Simulation summary

cubic Co1 Hf1 Ru1 Sn1 (space group No. 216) / r²SCAN+SOC / mL(Co) with spins along the c direction: 0.061 μ_B / mL(Ru) with spins along the c direction: 0.012 μ_B / orbital contribution to the Co magnetic moment with spins oriented along the a axis: 0.058 μ_B
CrRh2Ir (space group P4/mmm) / r²SCAN+SOC / mL(Cr) with spins along the c direction: 0.045 μ_B
Sr3Co4Sn4 (space group I-43m) / r²SCAN+SOC / m_orb(Co) for M ∥ [111]: 0.090 μ_B / m_orb(Co) for M ∥ [1 −1 0]: 0.089 μ_B
orthorhombic Fe2 Ir1 Ni1 (space group No. 65) / r²SCAN+SOC / m_orb(Fe) for M ∥ b: 0.059 μ_B